First-principles data

HfFeGa5 (space group P4/mmm), -1.2% uniaxial strain along [100] by GGA-PBEsol -> lowest optical-branch frequency at the BZ center (negative for an imaginary mode) 98.91 cm-1
GeSiSn2 (space group C2), uniaxially strained by -1.2% along [100] by GFN1-xTB (tight binding) -> lowest optical-branch frequency at the BZ center (negative for an imaginary mode) 19.28 cm-1
InSn (space group P4/mmm), at p = 4 GPa by MACE-MPA-0 (machine-learned potential) (remark: doubtful: it relaxed to a cell whose proportions differ from the given one's by over 8%) -> lowest optical-branch frequency at the BZ center (negative for an imaginary mode) 45.87 cm-1
HgMg3Mn2Te6 (space group P3m1) by HSE (remark: not the ground state) -> lowest optical-branch frequency at the BZ center (negative for an imaginary mode) 18.87 cm-1